First-principles data

compound & method & remark & work of separation W_sep [J/m^2] \\
\hline
Fd-3m NdMg2(111) on P63/mmc K3Sb(10-10), fit 2 & r2SCAN+rVV10 & this method failed a lab check: work of separation & 0.730 \\
hexagonal Ho (10-10) grown on orthorhombic MgGeN2 (010) & r2SCAN+rVV10 & this method failed a lab check: work of separation & 2.75 \\